First-principles data

vdW-DF2 predicts that CsLu7S11 in Cmce has a unit cell volume of 4089 Å³ and a number of atoms in the cell of 152.
r²SCAN predicts that tetragonal K₃ZnF₅ (potassium zinc fluoride) in I4/mcm, #140 has a unit cell volume of 597.2 Å³, a number of atoms in the cell of 36 and a volume per atom of 16.59 Å³.
DFT-LDA predicts that CsKNaSb in P-3m1 has a unit cell volume (Z = 2) of 301.4 Å³ and a volume per atom of 37.68 Å³.
PET-OMAD-S (machine-learned potential) predicts that monoclinic YSc₄InN₆ (yttrium scandium indium nitride) in Cm, #8 has a unit cell volume (24 atoms) of 285.8 Å³.